compound & symmetry & system & observed & theory & result \\
\hline
ordered In₀.₅Ga₀.₅As₀.₇₅Sb₀.₂₅ & P3m1 & -0.8% uniaxial deformation along [11̄00] & - & PET-OMAD-S (machine-learned potential) & lowest optical phonon at the zone centre (negative if imaginary) 28.76 cm⁻¹ \\
KBa2SbO & P4/mmm & - & - & r2SCAN meta-GGA & lowest optical phonon at the zone centre (negative if imaginary) 37.37 cm⁻¹; mean lattice thermal conductivity at 300 K 1.229 W/(m K); lattice thermal conductivity across the c axis at 300 K 1.261 W/(m K); lattice thermal conductivity along the c axis at 300 K 1.164 W/(m K); mean lattice thermal conductivity at 300 K with a single isotope of each element 1.232 W/(m K) \\
Ru4Zn2GaGe & P4/mmm & - & - & DFT (PBEsol) & lowest optical phonon at the zone centre (negative if imaginary) 59.68 cm⁻¹; resistivity from phonons at 300 K (in the basal plane) 14.16 μΩ cm; resistivity from phonons at 300 K (along c) 14.71 μΩ cm; electron-phonon coupling constant λ 0.508; electrons' mean free path at 300 K 4.138 nm \\
Y-Hf-Al compound YHf₂Al₆ & P6/mmm & - & - & HISS & lowest optical phonon at the zone centre (negative if imaginary) 94.79 cm⁻¹ \\
Co-Mo compound CoMo₃ & Immm & - & - & SevenNet-l3i5 (machine-learned potential) & lowest optical phonon at the zone centre (negative if imaginary) 70.35 cm⁻¹ \\
hafnium vanadium tungsten silicide HfVWSi₆ & Fmm2 & - & - & DFT (PBEsol) & lowest optical phonon at the zone centre (negative if imaginary) 108.8 cm⁻¹; electron-phonon coupling constant λ 0.304; electrons' mean free path at 300 K 9.382 nm \\
Si₄C₃Ge & I4̄2m & +0.5% uniaxial deformation along [110] & - & r2SCAN meta-GGA & lowest optical phonon at the zone centre (negative if imaginary) 225.8 cm⁻¹ \\
Sc-Zn-Ga compound Sc₃Zn₂Ga & P3̄m1 & - & - & PET-MAD-S 1.6 (machine-learned potential) & lowest optical phonon at the zone centre (negative if imaginary) 84.22 cm⁻¹ \\
magnesium aluminum telluride MgAl₂Te₄ & P4/nbm & - & - & MACE-MPA-0 (machine-learned potential) & lowest optical phonon at the zone centre (negative if imaginary) -115.2 cm⁻¹ \\
tin mercury selenide SnHgSe₂ & P4/mmm & - & - & PET-OMAD-S (machine-learned potential) & lowest optical phonon at the zone centre (negative if imaginary) 30.48 cm⁻¹ \\
cesium dibromoiodate(I) & R3̄m & - & - & DFT (PBEsol) & lowest optical phonon at the zone centre (negative if imaginary) 35.33 cm⁻¹; mean electronic relative permittivity 3.967; long-wavelength refractive index (mean over directions) 1.992; birefringence (extraordinary less ordinary index) 0.612 \\
BaSbBiO6 & P312 & - & - & HSE06 hybrid DFT & lowest optical phonon at the zone centre (negative if imaginary) 85.86 cm⁻¹ \\
rhombohedral zinc thioindate & R3m & (0001)-plane biaxial strain: +1.5%, cell clamped out of plane & - & PET-OMAD-S+D3(BJ) (machine-learned potential) & lowest optical phonon at the zone centre (negative if imaginary) 33.51 cm⁻¹ \\
ZrGaAl & P4/nmm & - & - & MACE-MPA-0 (machine-learned potential) & lowest optical phonon at the zone centre (negative if imaginary) 77.78 cm⁻¹ \\
PbZn₃TeSe₃ & Pm & - & - & r2SCAN meta-GGA & lowest optical phonon at the zone centre (negative if imaginary) 37.92 cm⁻¹ \\
copper aluminum hafnium oxide CuAlHf₂O₆ & R3 & at 8 gigapascals & - & DFT (PBEsol) & lowest optical phonon at the zone centre (negative if imaginary) 88.56 cm⁻¹ \\
Lu2O2Cl5 & Cmmm & - & - & r2SCAN meta-GGA & lowest optical phonon at the zone centre (negative if imaginary) -54.59 cm⁻¹ \\
lutetium nickel telluride Lu₂Ni₂Te & P6̄m2 & - & - & r2SCAN meta-GGA & lowest optical phonon at the zone centre (negative if imaginary) 65.92 cm⁻¹ \\
ZrRh2Li & P4/mmm & +3.6% shear strain between [110] and [001] & - & MACE-MPA-0 (machine-learned potential) & lowest optical phonon at the zone centre (negative if imaginary) 108.7 cm⁻¹ \\
scheelite-type calcium molybdenum oxide & - & -1% uniaxial deformation along [001] & unstrained CaMoO4 (powellite, I41/a): refractive index 1.97 (at 589 nm, single listed index), size of the birefringence 0.011 (at 589 nm) & r2SCAN meta-GGA & lowest optical phonon at the zone centre (negative if imaginary) 116.2 cm⁻¹; mean electronic relative permittivity 3.765; long-wavelength refractive index (mean over directions) 1.940; birefringence (extraordinary less ordinary index) 0.002 \\
Ca-Rh-Sn compound CaRhSn & P4/nmm & - & - & HSE06 hybrid DFT & lowest optical phonon at the zone centre (negative if imaginary) 98.84 cm⁻¹ \\
cesium silver cadmium oxide CsAgCdO₂ & C2/m & lattice fixed to that of CsNaCdO₂ & - & r2SCAN meta-GGA & lowest optical phonon at the zone centre (negative if imaginary) 24.29 cm⁻¹ \\
Y-Ag compound YAg & Cmcm & - & - & r2SCAN meta-GGA & lowest optical phonon at the zone centre (negative if imaginary) 88.32 cm⁻¹ \\
magnesium tin sulfide Mg₂Sn₃S₅ & R3̄m & - & - & DFT (PBEsol) & lowest optical phonon at the zone centre (negative if imaginary) 48.35 cm⁻¹ \\